Calculated properties

With HSE06, we obtain for AcNaTe2 in No. 166 a computed bandgap energy of 2.24 eV.

In the lab, LaSb (Fm-3m) shows a band gap of 0 eV (NaCl type, a metal, no gap). Calculations on B1 lanthanum antimonide (on the r2SCAN+rVV10 structure) with HSE06 with spin-orbit coupling yield a computed bandgap energy of 0.00 eV.

With r²SCAN, we obtain for WReC in P63mc a computed bandgap energy of 0.00 eV.

Calculations on niobium diphosphide in No. 12 (-0.5% biaxial strain in the (001) plane) with HSE06 yield a computed bandgap energy of 0.00 eV.

With HSE06, we obtain for europium thioaluminate in No. 66 a computed bandgap energy of 3.21 eV.

With r²SCAN, we obtain for Al6RuCo5 in No. 65 a computed bandgap energy of 0.00 eV.

In the lab, CsH (Fm-3m) shows a band gap of 4.4 eV (at zero pressure). Calculations on B1 cesium hydride with HSE06 yield a computed bandgap energy of 3.22 eV.

Calculations on AuRh in No. 141 (on the lattice of RhPt) with WC yield a computed bandgap energy of 0.00 eV.

Calculations on K2CdSbH in P21/m with HSE06 yield a computed bandgap energy of 1.52 eV.

Calculations on Pb6GeSi5 in No. 156 with PBEsol yield a computed bandgap energy of 0.00 eV.

With v2-sregTM, we obtain for CZTS in No. 111 (-1.2% biaxial strain in the (001) plane) a computed bandgap energy of 0.17 eV.

With HSE06, we obtain for Ag2PdAuBr6 in P1 a computed bandgap energy of 1.09 eV.